{"compound": "KPt₅Ge₂", "space_group": "Immm", "method": "r2SCAN", "spectral width of the indefinite-permittivity range [eV]": 0.00, "average interband dielectric loss factor ε″ over the 800–2500 nm band": 30}
{"compound": "YIrZn₁₁", "space_group": "C2/m", "method": "r2SCAN", "spectral width of the indefinite-permittivity range [eV]": 0.00, "average interband dielectric loss factor ε″ over the 800–2500 nm band": 53}
{"compound": "YRh₂Ga₂", "space_group": "P4/nmm", "method": "r2SCAN", "spectral width of the indefinite-permittivity range [eV]": 0.00, "average interband dielectric loss factor ε″ over the 800–2500 nm band": 40}
{"compound": "LaMgAg₂Al", "space_group": "I4̄m2", "method": "r2SCAN", "spectral width of the indefinite-permittivity range [eV]": 0.00, "average interband dielectric loss factor ε″ over the 800–2500 nm band": 34}
{"compound": "Pt₃AgB", "space_group": "R3̄m", "method": "r2SCAN", "spectral width of the indefinite-permittivity range [eV]": 0.00, "average interband dielectric loss factor ε″ over the 800–2500 nm band": 39}
{"compound": "MgHfZr2", "space_group": "R3m", "method": "r2SCAN", "spectral width of the indefinite-permittivity range [eV]": 0.00, "average interband dielectric loss factor ε″ over the 800–2500 nm band": 46}
{"compound": "La₃Al₄Si₄", "space_group": "Immm", "method": "r2SCAN", "spectral width of the indefinite-permittivity range [eV]": 0.00, "average interband dielectric loss factor ε″ over the 800–2500 nm band": 48}
{"compound": "SrLa₃Ir", "space_group": "Imma", "method": "r2SCAN", "spectral width of the indefinite-permittivity range [eV]": 0.00, "average interband dielectric loss factor ε″ over the 800–2500 nm band": 35}
{"compound": "YRhGe2", "space_group": "R-3m", "method": "r2SCAN", "spectral width of the indefinite-permittivity range [eV]": 0.00, "average interband dielectric loss factor ε″ over the 800–2500 nm band": 26}
{"compound": "MgNi₅B₂", "space_group": "Immm", "method": "r2SCAN", "spectral width of the indefinite-permittivity range [eV]": 0.00, "average interband dielectric loss factor ε″ over the 800–2500 nm band": 41}
{"compound": "Y₂PtIn", "space_group": "P4/mmm", "method": "r2SCAN", "spectral width of the indefinite-permittivity range [eV]": 0.00, "average interband dielectric loss factor ε″ over the 800–2500 nm band": 26}
{"compound": "Ca₃Au₃Zn₈", "space_group": "Immm", "method": "r2SCAN", "spectral width of the indefinite-permittivity range [eV]": 0.00, "average interband dielectric loss factor ε″ over the 800–2500 nm band": 47}
{"compound": "LaSc₄Ga₅", "space_group": "P4/mmm", "method": "r2SCAN", "spectral width of the indefinite-permittivity range [eV]": 0.05, "average interband dielectric loss factor ε″ over the 800–2500 nm band": 42}
{"compound": "Y2Mg3Cu", "space_group": "P63/mmc", "method": "r2SCAN", "spectral width of the indefinite-permittivity range [eV]": 0.00, "average interband dielectric loss factor ε″ over the 800–2500 nm band": 44}
{"compound": "LaAg₃In₂", "space_group": "Cmmm", "method": "r2SCAN", "spectral width of the indefinite-permittivity range [eV]": 0.00, "average interband dielectric loss factor ε″ over the 800–2500 nm band": 29}
{"compound": "Y2IrGa", "space_group": "P21/m", "method": "r2SCAN", "spectral width of the indefinite-permittivity range [eV]": 0.00, "average interband dielectric loss factor ε″ over the 800–2500 nm band": 37}
{"compound": "ZrPd₆In₅", "space_group": "Immm", "method": "r2SCAN", "spectral width of the indefinite-permittivity range [eV]": 0.00, "average interband dielectric loss factor ε″ over the 800–2500 nm band": 47}
{"compound": "hexagonal Laves phase ReBe₂", "method": "r2SCAN", "spectral width of the indefinite-permittivity range [eV]": 0.00, "average interband dielectric loss factor ε″ over the 800–2500 nm band": 38}
{"compound": "La6Mg5Al", "space_group": "Cmmm", "method": "r2SCAN", "spectral width of the indefinite-permittivity range [eV]": 0.00, "average interband dielectric loss factor ε″ over the 800–2500 nm band": 33}
{"compound": "LaAuGe₂", "space_group": "Cmcm", "method": "r2SCAN", "spectral width of the indefinite-permittivity range [eV]": 0.00, "average interband dielectric loss factor ε″ over the 800–2500 nm band": 37}
{"compound": "InHfS2", "space_group": "R3m", "method": "r2SCAN", "spectral width of the indefinite-permittivity range [eV]": 0.50, "average interband dielectric loss factor ε″ over the 800–2500 nm band": 17}
{"compound": "Th₂ScNi₂", "space_group": "P4/mbm", "method": "r2SCAN", "spectral width of the indefinite-permittivity range [eV]": 0.00, "average interband dielectric loss factor ε″ over the 800–2500 nm band": 54}
{"compound": "La₃As₂Te", "space_group": "P3̄m1", "method": "r2SCAN+rVV10", "spectral width of the indefinite-permittivity range [eV]": 0.00, "average interband dielectric loss factor ε″ over the 800–2500 nm band": 6.0}
{"compound": "BaMgZn₂", "space_group": "Pnma", "method": "r2SCAN", "spectral width of the indefinite-permittivity range [eV]": 0.00, "average interband dielectric loss factor ε″ over the 800–2500 nm band": 44}